Calculations on hexagonal La3SbSe2 in P63/mmc with r2SCAN+rVV10 yield a total magnetic moment per atom of 0.00 μ_B/atom. Calculations on Mn2GeO4 in I-42m with r2SCAN+U yield a total magnetic moment per atom of 0.00 μ_B/atom. Calculations on tetragonal ZrTiRh in I4mm with r2SCAN+rVV10 yield a total magnetic moment per atom of 0.00 μ_B/atom. With r2SCAN, we obtain for tetragonal K2NiCl2F2 in I4/mmm a total magnetic moment per atom of 0.00 μ_B/atom. Calculations on cubic K3BF6 in Fm-3m with r2SCAN+rVV10 yield a total magnetic moment per atom of 0.00 μ_B/atom. With r2SCAN, we obtain for hexagonal K3Pd4Ag6Au5 in P6/mmm a total magnetic moment per atom of 0.00 μ_B/atom. With r2SCAN+U, we obtain for monoclinic Rb3Co2O5 in P21/m (remark: the magnetic order is undecided) a total magnetic moment per atom of 0.10 μ_B/atom. With r2SCAN, we obtain for monoclinic CaBe(CO3)2 in C2 a total magnetic moment per atom of 0.00 μ_B/atom. Calculations on cubic Ta3Co2Si in Fd-3m with r2SCAN (remark: the magnetic order is undecided) yield a total magnetic moment per atom of 0.34 μ_B/atom. With r2SCAN, we obtain for hexagonal ZrBe2H2 in P6/mmm a total magnetic moment per atom of 0.00 μ_B/atom. With r2SCAN+rVV10, we obtain for Fe3Te in P4/nmm (remark: the magnetic order is undecided) a total magnetic moment per atom of 2.10 μ_B/atom. With PBEsol, we obtain for orthorhombic Cr3GeC in Cmcm a total magnetic moment per atom of 0.00 μ_B/atom. With optB86b-vdW, we obtain for trigonal BiPd4Te7 in P3m1 a total magnetic moment per atom of 0.00 μ_B/atom. With r2SCAN, we obtain for trigonal Ti3B6H in P31m a total magnetic moment per atom of 0.00 μ_B/atom. With r2SCAN, we obtain for tetragonal Pd6HgTe2 in I4mm a total magnetic moment per atom of 0.00 μ_B/atom. With r2SCAN+rVV10, we obtain for tetragonal TaO2(CNO) in P4mm a total magnetic moment per atom of 0.00 μ_B/atom. Calculations on NaYCu2O4 in P4/mmm with HSE06 yield a total magnetic moment per atom of 0.00 μ_B/atom. With r2SCAN+U, we obtain for tetragonal FePaO4 in I41/amd a total magnetic moment per atom of 0.00 μ_B/atom. With r2SCAN, we obtain for tetragonal ZrNi2Al5 in I4/mmm a total magnetic moment per atom of 0.00 μ_B/atom. Calculations on trigonal HfTiGaC in P-3m1 with r2SCAN yield a total magnetic moment per atom of 0.00 μ_B/atom. With PBE, we obtain for orthorhombic Rb2Pd3S4 in Fmmm a total magnetic moment per atom of 0.00 μ_B/atom. Calculations on MnThTa2O6 in Imm2 with r2SCAN+U yield a total magnetic moment per atom of 0.00 μ_B/atom. Calculations on Ruddlesden-Popper Ba2SnO4 with r2SCAN+rVV10 yield a total magnetic moment per atom of 0.00 μ_B/atom. Calculations on monoclinic BiSbBr2 in C2/m with HSEsol yield a total magnetic moment per atom of 0.00 μ_B/atom.